r²SCAN+rVV10 gives BCsHgO3 in P-6 a magnetic moment per formula unit of 0.00 μB.

r2SCAN meta-GGA predicts that Mo2NbTaTc2Ti in Cmmm has a magnetic moment per formula unit of 0.00 μB.

rMS-RPBEl gives IrMn3 in Pm-3m (remark: doubtful) a magnetic moment per formula unit of 3.06 μB.

r2SCAN meta-GGA gives Co2MnSn3 in Cmmm a magnetic moment per formula unit of 0.00 μB.

GGA-PBE predicts that MgNi2O4 in Fddd (remark: not the ground state) has a magnetic moment per formula unit of 0.00 μB.

r2SCAN meta-GGA predicts that AmO12Y6 in R-3 has a magnetic moment per formula unit of 3.00 μB.

r2SCAN meta-GGA predicts that B2Cs2Ga2O7 in P321 has a magnetic moment per formula unit of 0.00 μB.

r²SCAN+U predicts that O2V in I4/m has a magnetic moment per formula unit of 0.00 μB.

r2SCAN meta-GGA gives Li6SiTi in R-3m (remark: the magnetic order is undecided) a magnetic moment per formula unit of 0.82 μB.

HSEsol predicts that Li2InGaTe4 in I-4 has a magnetic moment per formula unit of 0.00 μB.

r2SCAN meta-GGA gives HfN8Sc5Ti2 in C2/m a magnetic moment per formula unit of 0.00 μB.

HSE06 hybrid DFT predicts that Mg2CdZnSe4 in I-42m has a magnetic moment per formula unit of 0.00 μB.

r2SCAN meta-GGA predicts that CrIr2Mo in I4/mmm has a magnetic moment per formula unit of 0.00 μB.

r2SCAN meta-GGA predicts that As2FeK2 in Ibam has a magnetic moment per formula unit of 0.00 μB.

r2SCAN meta-GGA gives B3FeTi in Cmcm a magnetic moment per formula unit of 0.00 μB.

r2SCAN meta-GGA predicts that NaBaPt4Ga2 in P-6m2 has a magnetic moment per formula unit of 0.00 μB.

r²SCAN+U+rVV10 predicts that Cr2CsF6 in Imma (remark: the magnetic order is undecided) has a magnetic moment per formula unit of 7.00 μB.

r2SCAN meta-GGA gives K3Ga2As2 in Immm a magnetic moment per formula unit of 0.00 μB.

r²SCAN+rVV10 gives MoReSe4 in P-6m2 (remark: another spin order may be lower) a magnetic moment per formula unit of 0.92 μB.

HSE06 hybrid DFT gives Ag16ScSe32Y15 in P1 a magnetic moment per formula unit of 0.00 μB.

r2SCAN meta-GGA gives Cu2ZnTiS4 in I-42m a magnetic moment per formula unit of 0.00 μB.

r²SCAN+D4 gives BiCl2 in Ccce a magnetic moment per formula unit of 0.00 μB.

r2SCAN meta-GGA gives InO4VZn in P2221 (remark: another spin order may be lower) a magnetic moment per formula unit of 1.00 μB.

vdW-DF-cx gives CaMn2O4 marokite (remark: in its own antiferromagnetic order) a magnetic moment per formula unit of 0.00 μB.